We ran DFT-r2SCAN on YCuO3 (Pbcm) and found that its highest polar LO phonon frequency is 711 1/cm.

When Zr<sub>6</sub>SiBi<sub>2</sub> (P-62m) is calculated with DFT-r2SCAN, the worst-axis resistivity scaling figure of merit ρ<sub>0</sub> × λ is 50.2 ×10⁻¹⁶ Ω m².

We ran vdW-DF-cx on NbSr<sub>2</sub>O<sub>4</sub> (I4/mmm) and found that its V/N is 14.7 Å^3/atom.

We ran DFT-PBEsol on Cu4Ge2TeSSe4 (Cm, no. 8) and found that its V/N is 21.5 Å^3/atom.